Calculated properties

RbMnCl3 in Pm-3m was studied in r²SCAN, where its volume of the unit cell equals 127.2 Å³ and its number of atoms in the cell equals 5.

Within PBE, Ti2CrB2 in P4/mbm is found to have a unit cell volume of 107.0 Å³ and a number of atoms in the cell of 10.

Within PBE+U, Ba3MnGaO6 in R-3c is found to have a unit-cell volume (hexagonal axes) of 1026 Å³, a number of atoms in the cell of 66 and a volume per atom of 15.54 Å³.

YCuPb5 in P4/mmm was studied in PET-OMat-S (machine-learned potential), where its conventional cell volume (7 atoms) equals 197.2 Å³.

Within r²SCAN, LaNiGe2Si in Imm2 is found to have a unit cell volume of 182.1 Å³ and a number of atoms in the cell of 10.

Within PBE+D3(BJ), In4Ga4SSe7 in P3m1 is found to have a unit cell volume of 423.5 Å³, a number of formula units Z of 1 and a volume per atom of 26.47 Å³.

Within PET-OMAD-S (machine-learned potential), AgLiS in Pnma is found to have a conventional cell volume of 213.9 Å³ and a number of formula units Z of 4.

ZrVSi in P4/nmm was studied in r²SCAN, where its cell volume (6 atoms) equals 97.86 Å³.

Within r²SCAN, CuMn2O4H in C2/m is found to have a volume of the unit cell of 163.7 Å³ and a number of formula units Z of 2.

KPb2 in Fd-3m was studied in SevenNet-0 (machine-learned potential), where its cell volume (24 atoms) equals 888.3 Å³ and its volume per atom equals 37.01 Å³.

LaAl2As2 in P-3m1 was studied in r²SCAN, where its unit cell volume equals 113.4 Å³ and its number of atoms in the cell equals 5.

Si5GeN8 in I-4 was studied in PET-OMat-S+D3(BJ) (machine-learned potential), where its unit cell volume equals 276.6 Å³ and its number of formula units Z equals 2.

Within r²SCAN, Li4PtZnGe2 in R3m is found to have a cell volume (hexagonal axes, Z = 3) of 333.8 Å³.

CsRbSnCl6 in F-43m was studied in LDA, where its conventional cell volume (36 atoms) equals 972.9 Å³.

Within HISS, TiRhAu in C2/c is found to have a volume of the conventional unit cell of 183.8 Å³, a number of atoms in the cell of 12 and a volume per atom of 15.31 Å³.

Within rev-vdW-DF2, Ca2PdAu in Amm2 is found to have a cell volume V of 193.8 Å³ and a number of atoms in the cell of 8.

Within Hartree-Fock, Mg4ZnCdSe6 in C2/m is found to have a volume of the conventional unit cell (Z = 2) of 532.8 Å³.

Within PBEsol, SrNiZnGe2 in F222 is found to have a unit-cell volume (Z = 4) of 361.8 Å³.

Within rigid-ion Morse (force field), MgZn2O3 in P6_3mc is found to have a conventional cell volume (12 atoms) of 141.3 Å³ and a volume per atom of 11.77 Å³.

Within r²SCAN, orthorhombic RuB2 is found to have a cell volume of 53.76 Å³, a number of formula units Z of 2 and a volume per atom of 8.960 Å³.

Within r²SCAN, BaRuIrAs2 in I-4m2 is found to have a conventional cell volume (Z = 2) of 215.7 Å³ and a volume per atom of 21.57 Å³.

HfSSe in P2_1/m was studied in PBE+D3(BJ), where its cell volume V (6 atoms) equals 138.2 Å³.

ScYAsSb in R3m was studied in MACE-MPA-0 (machine-learned potential), where its conventional cell volume (hexagonal axes) equals 301.2 Å³ and its number of formula units Z equals 3.

Within PET-OMat-S (machine-learned potential), TiCrN in Cmmm is found to have a cell volume (12 atoms) of 133.0 Å³ and a volume per atom of 11.09 Å³.